Computed values

Experimentally, TlAsS2 (P21/c) has a band gap of 1.8 eV (lorandite). Within HSE06, corrected for spin-orbit coupling, TlAsS2 in No. 14 is found to have a theoretical band gap of 2.40 eV.
GaAlPd2Mg6 in No. 25 was studied in HSE12s, where its theoretical band gap equals 0.00 eV.
Nb4AgCu3O12 in No. 1 was studied in DFT-HSE06, where its theoretical band gap equals 1.93 eV.
Ga2TaTiHf2 in No. 115 was studied in DFT-r2SCAN, where its theoretical band gap equals 0.00 eV.